Computed values

MACE-MPA-0+D3(BJ) (machine-learned potential) predicts that monoclinic MnCdSe₂ (No. 8) has a cell volume V (8 atoms) of 215.5 Å³. CHGNet 0.3.0 (machine-learned potential) gives LaMnO3 (Pm-3m) a cell volume of 61.34 Å³ and a number of formula units Z of 1. r2SCAN+rVV10 predicts that orthorhombic MgBa₂S₃ (No. 62) has a cell volume of 656.9 Å³ and a number of atoms in the cell of 24. vdW-DF3-opt1 predicts that Ta2NbMoP4 (P3m1) has a conventional cell volume (8 atoms) of 123.2 Å³. r²SCAN gives orthorhombic Al₂Au₅SrAs (No. 31) a volume of the unit cell (72 atoms) of 1423 Å³ and a volume per atom of 19.76 Å³. r²SCAN predicts that Mo4BeB3 (Pmm2) has a unit cell volume (8 atoms) of 84.32 Å³ and a volume per atom of 10.54 Å³. r²SCAN gives tetragonal Mg₂Na₂AsP (No. 99) a unit cell volume of 132.4 Å³ and a number of formula units Z of 1. r2SCAN+rVV10 gives RbTlIn2Br4 (P2/m) a unit cell volume (8 atoms) of 293.3 Å³.